Simulation summary

With r2SCAN, we obtain for tetragonal PrScGe (space group I4/mmm) a second-largest principal plasma energy ħω_p as a fraction of the largest of 1, a planar-surface α$_s$ of 54 %, a visible light transmittance of a film 10 nm thick of 29 %, a −ε$_1$/ε$_2$ at 633 nm of 0.00, an optical reflectivity at a wavelength of 633 nm of 50 % and a difference in %R between polarizations (λ = 633 nm) of 9 points.